Calculated properties

Formula & Space group & System & Functional & Remark & Result \\
\hline
Ti$_{2}$AlN (10$\bar{1}$0) (P6$_{3}$/mmc) deposited on CdSe (110) (F$\bar{4}$3m) & - & - & r2SCAN+rVV10 & - & shortest distance across 2.43 Å; interface dipole -0.341 eV \\
GeS$_{2}$ (germanium disulfide) & I$\bar{4}$2d, #122 & - & DFT-r2SCAN & - & mean linear thermal expansion (1000 K) 12.5 ppm/K \\
C$_{6}$H$_{3}$B$_{3}$F$_{9}$K$_{3}$ & P$\bar{1}$, #2 & (010) surface plane, terminated by F over KHF, from the bulk band edges & r2SCAN+rVV10 & - & surface ionization energy 6.46 eV \\
Ge$_{2}$LaPdSi & I4mm, #107 & - & DFT-r2SCAN & - & volume 19.6 Å³ per atom \\
glassy Al$_{0.55}$Hf$_{0.45}$O$_{0.827}$N$_{0.599}$ & - & - & r2SCAN+rVV10 & a learned potential made the glass; this method failed its lab check; its conductivities tend to be low & Allen-Feldman thermal conductivity at 300 K 0.830 W/(m K); thermal diffusivity at 300 K 0.343 mm²/s \\
NbSSe & P6$_{3}$mc, #186 & - & r2SCAN+rVV10 & - & distance to the next valence band of its spin 0.00 eV \\
YWN3 & Pmc21 & - & RS-DDH & - & theoretical band gap 2.27 eV \\
KMnF6 & P-1 & - & r2SCAN+U & - & Curie temperature 25 K; mean field temperature 38 K; Curie Weiss temperature 38 K; magnon bandwidth 18 meV; spin wave stiffness 32 meV Å²; exchange stiffness 0.24 pJ/m \\